Computed values

We ran PET-OMAD-S (machine-learned potential) on Ba2PtH4 [I4/mmm] and found that its cell volume is 233.4 Å³, its number of atoms in the cell is 14 and its volume per atom is 16.67 Å³.
When GdBiAl2O6 [R3] is calculated with r2SCAN, the cell volume (hexagonal axes, Z = 3) is 318.0 Å³.
When Ba5Zn6 [Cmmm] is calculated with revTPSS, the unit cell volume is 707.7 Å³ and the number of atoms in the cell is 22.
When Cr7N [P4/nmm] is calculated with r2SCAN, the volume of the unit cell is 191.0 Å³ and the number of formula units Z is 2.
We ran rVV10 on HfSiCSn [P3m1] and found that its cell volume (12 atoms) is 220.2 Å³.
When ZnTiPt2 [Fm-3m] is calculated with MACE-MPA-0 (machine-learned potential), the unit cell volume (Z = 4) is 244.5 Å³.
We ran r2SCAN on Ba13W10O39 [R-3m] and found that its conventional cell volume (hexagonal axes, 186 atoms) is 2582 Å³.
When BaLaMgRuO6 [I-4] is calculated with r2SCAN, the unit cell volume is 253.2 Å³, the number of atoms in the cell is 20 and the volume per atom is 12.66 Å³.
When cubic antiperovskite MgCNi3 is calculated with PBE, the unit cell volume (5 atoms) is 55.73 Å³.
We ran HSE06 on Zr2S [Cmcm] and found that its unit cell volume is 241.6 Å³ and its number of formula units Z is 4.
We ran PBEsol on LiAgC2 [P-6m2] and found that its volume of the unit cell is 64.27 Å³ and its number of atoms in the cell is 4.
When CdZn2HgSTe3 [Amm2] is calculated with r2SCAN, the conventional cell volume is 469.2 Å³ and the number of formula units Z is 2.
When Zn2InAl3O8 [Cm] is calculated with PBEsol, the unit cell volume is 293.4 Å³ and the number of atoms in the cell is 28.
We ran PBE0 on Ba4Ca2Si6O12(CN2)3N2 [P-1] and found that its unit-cell volume (35 atoms) is 526.0 Å³.
We ran MACE-MPA-0 (machine-learned potential) on FeNi2 [Pmmm] and found that its cell volume (6 atoms) is 67.59 Å³.
When NpB12 [Fm-3m] is calculated with r2SCAN, the conventional cell volume (52 atoms) is 419.1 Å³.
We ran MACE-MPA-0+D3(BJ) (machine-learned potential) on CaZn2O3 [P3m1] and found that its volume of the unit cell is 83.42 Å³ and its number of formula units Z is 1.
When Co4Hf2Si3Ge [Amm2] is calculated with HSE06, the conventional cell volume is 264.8 Å³, the number of formula units Z is 2 and the volume per atom is 13.24 Å³.
We ran HSEsol on cooperite (PtS) and found that its unit-cell volume (4 atoms) is 72.66 Å³ and its volume per atom is 18.16 Å³.
When LiAu2PbSn2 [R3m] is calculated with MACE-MPA-0 (machine-learned potential), the cell volume V (hexagonal axes, Z = 3) is 450.5 Å³.
When Sr4MgRe2O12 [R-3m] is calculated with r2SCAN, the volume of the unit cell (hexagonal axes, 57 atoms) is 710.8 Å³ and the volume per atom is 12.47 Å³.
When CdCo2O3 [P3m1] is calculated with HSE06 (remark: not the ground state), the volume of the conventional unit cell is 80.04 Å³ and the number of atoms in the cell is 6.
When zeta-Nb4C3 is calculated with PBEsol, the conventional cell volume (hexagonal axes, Z = 3) is 256.6 Å³.
We ran MACE-MPA-0+D3(BJ) (machine-learned potential) on W2MoS6 [Cm] and found that its cell volume is 316.9 Å³ and its number of atoms in the cell is 18.